First-principles data

Task: estimate the r2SCAN+rVV10 result for ruthenium aluminide (100) on top of chromium nitride (100).
Answer: shortest distance across 2.02 Å and interface dipole 0.70 eV

Q: What does r2SCAN give for PdAgLa2O6 (P-1, #2)?
A: The elastic constant (C44) is 58.7 GPa, the elastic constant (C55) is 42.6 GPa, the elastic constant (C66) is 36.5 GPa, the elastic constant (C14) is -0.4 GPa, the elastic constant (C15) is 0.8 GPa and the elastic constant (C16) is 10.2 GPa.

Task: estimate the r2SCAN+U result for NaMo2O13P3 (P21/c, #14).
Answer: magnetic moment 0.0 μB/atom

Q: What does r2SCAN+rVV10 give for Si0.3B0.06C0.5H0.14 glass (ρ = 2.181 g/cm³) (remark: a learned potential made the glass; this method failed its lab check; its conductivities tend to be low)?
A: The Allen-Feldman thermal conductivity (100 K) is 0.381 W/(m K), the Allen-Feldman thermal conductivity (150 K) is 0.593 W/(m K), the Allen-Feldman thermal conductivity (200 K) is 0.747 W/(m K), the Allen-Feldman thermal conductivity (250 K) is 0.855 W/(m K), the Allen-Feldman thermal conductivity (400 K) is 1.03 W/(m K) and the Allen-Feldman thermal conductivity (500 K) is 1.08 W/(m K).

Task: estimate the r2SCAN+rVV10 result for Cs2PuAs2O6 (C2/m).
Answer: hole density of states mass 5.1 m_e, effective density of valence states at 300 K 2.9e+20 per cm³ and distance to the next valence band of its spin 0.00 eV

Q: What does r2SCAN give for Fe8Ge (I4/mmm, #139)?
A: The magnetisation is 2.28 T and the spin polarisation at Fermi level is -51 %.

Q: What does r2SCAN give for Li2Ge2S3 (C2/m) (on the lattice of Li2Ge2Se3)?
A: The median energy of the optical transitions is 3.594 eV.

Q: What does r2SCAN give for SnSr2O2SeS (Cm, #8)?
A: The calculated band gap is 2.6 eV.

Task: estimate the r2SCAN+rVV10 with HSE06 band edges result for interstitial Te in Y2TeSe2 (Immm) (in the growth that favours it most) (remark: further charges may be stable).
Answer: formation energy with Fermi level in mid gap 0.20 eV

Task: estimate the r2SCAN+rVV10 with HSE06 band edges result for Pmn21 Cu2HgSiS4(010) on P21/c La2SiO5(10-1).
Answer: valence offset (film less substrate) 1.75 eV and conduction offset (film less substrate) -2.85 eV

Q: What does r2SCAN give for YGdO2Te (I4mm, #107)?
A: The mean spins with what they induce (Gd) is 7 μB.

Q: What does r2SCAN give for GaAg2SrSi (I4mm, #107)?
A: The calculated band gap is 0.0 eV.